Calculated properties

BeZn2OTe2 (P63mc)
functional: r2SCAN+D3(BJ)-ATM
volume of the unit cell (Z = 2): 248.3 Å³